In the lab, LiFeO2 (phase not stated) shows a refractive index of 2.4 (at 589 nm). γ-lithium iron(III) oxide was studied in PBEsol, on the structure from r2SCAN+U, of the electrons alone, at long wavelengths, where its refractive index calculated with the PBEsol functional equals 3.818 and its birefringence Δn calculated with PBEsol equals 0.916.